## SnTiS4 in C2/m
r2SCAN+rVV10 results
plasma energy: 0.30 eV
Fermi-surface rms average of vF: 1.55 ×10⁵ m/s
ρ0 × λ: 973 ×10⁻¹⁶ Ω m²
ωp,min: 0.25 eV
max. plasma freq.: 0.34 eV
ρ0λ along the best axis: 775 ×10⁻¹⁶ Ω m²

## AlZn2Ca5 in I4/mcm
DFT (r2SCAN) results
plasma energy: 3.03 eV
Fermi-surface rms average of vF: 3.90 ×10⁵ m/s
ρ0 × λ: 22.3 ×10⁻¹⁶ Ω m²
ωp,min: 2.51 eV
max. plasma freq.: 3.25 eV
ρ0λ along the best axis: 19.3 ×10⁻¹⁶ Ω m²

## La2ScPt4Sn3 in P-4m2
DFT (r2SCAN) results
plasma energy: 3.14 eV
Fermi-surface rms average of vF: 3.14 ×10⁵ m/s
ρ0 × λ: 19.3 ×10⁻¹⁶ Ω m²
ωp,min: 2.50 eV
max. plasma freq.: 3.42 eV
ρ0λ along the best axis: 15.9 ×10⁻¹⁶ Ω m²

## VMn4Al3 in P4/mmm
DFT (r2SCAN) results
plasma energy: 4.27 eV
Fermi-surface rms average of vF: 4.70 ×10⁵ m/s
ρ0 × λ: 14.6 ×10⁻¹⁶ Ω m²
ωp,min: 2.76 eV
max. plasma freq.: 4.86 eV
ρ0λ along the best axis: 11.7 ×10⁻¹⁶ Ω m²

## Ga4Ag8Mg in C2/m
DFT (r2SCAN) results
plasma energy: 6.16 eV
Fermi-surface rms average of vF: 9.62 ×10⁵ m/s
ρ0 × λ: 13.4 ×10⁻¹⁶ Ω m²
ωp,min: 5.91 eV
max. plasma freq.: 6.30 eV
ρ0λ along the best axis: 12.8 ×10⁻¹⁶ Ω m²

## Ga2Au5Cu in Pbam
DFT (r2SCAN) results
plasma energy: 5.88 eV
Fermi-surface rms average of vF: 9.23 ×10⁵ m/s
ρ0 × λ: 14.4 ×10⁻¹⁶ Ω m²
ωp,min: 4.67 eV
max. plasma freq.: 7.74 eV
ρ0λ along the best axis: 9.21 ×10⁻¹⁶ Ω m²

## SnAuNb4C2 in P-6m2
DFT (r2SCAN) results
plasma energy: 3.69 eV
Fermi-surface rms average of vF: 4.17 ×10⁵ m/s
ρ0 × λ: 16.2 ×10⁻¹⁶ Ω m²
ωp,min: 1.48 eV
max. plasma freq.: 4.40 eV
ρ0λ along the best axis: 11.5 ×10⁻¹⁶ Ω m²

## La3Fe2Sn4 in C2/m
DFT (r2SCAN) results
plasma energy: 1.65 eV
Fermi-surface rms average of vF: 2.29 ×10⁵ m/s
ρ0 × λ: 44.7 ×10⁻¹⁶ Ω m²
ωp,min: 1.51 eV
max. plasma freq.: 1.89 eV
ρ0λ along the best axis: 36.5 ×10⁻¹⁶ Ω m²

## VTe2 in C2/m
r2SCAN+rVV10 results
plasma energy: 2.91 eV
Fermi-surface rms average of vF: 4.11 ×10⁵ m/s
ρ0 × λ: 29.2 ×10⁻¹⁶ Ω m²
ωp,min: 2.21 eV
max. plasma freq.: 3.42 eV
ρ0λ along the best axis: 20.0 ×10⁻¹⁶ Ω m²

## Rh2BaGeP in I4mm
DFT (r2SCAN) results
plasma energy: 3.59 eV
Fermi-surface rms average of vF: 5.03 ×10⁵ m/s
ρ0 × λ: 20.9 ×10⁻¹⁶ Ω m²
ωp,min: 2.60 eV
max. plasma freq.: 4.00 eV
ρ0λ along the best axis: 17.2 ×10⁻¹⁶ Ω m²

## In2Cu5Sr in Immm
DFT (r2SCAN) results
plasma energy: 5.62 eV
Fermi-surface rms average of vF: 8.07 ×10⁵ m/s
ρ0 × λ: 13.1 ×10⁻¹⁶ Ω m²
ωp,min: 5.22 eV
max. plasma freq.: 5.83 eV
ρ0λ along the best axis: 12.1 ×10⁻¹⁶ Ω m²

## Al3Pt4Sr2Ge in P-4m2
DFT (r2SCAN) results
plasma energy: 4.68 eV
Fermi-surface rms average of vF: 6.09 ×10⁵ m/s
ρ0 × λ: 14.5 ×10⁻¹⁶ Ω m²
ωp,min: 2.99 eV
max. plasma freq.: 5.32 eV
ρ0λ along the best axis: 11.4 ×10⁻¹⁶ Ω m²